| Compound | Symmetry | Functional | Result |
|---|---|---|---|
| trigonal cesium calcium uranium chloride (CsCaUCl6) | P-31c | r2SCAN+U | formation energy -2.43 eV atom⁻¹ |
| monoclinic C10H6N12O8 | P21/c | r2SCAN+rVV10 | N 2p orbital occupancy per atom 3.0; centre of gravity of the occupied N 2p states with respect to the top of the valence band -3.84 eV |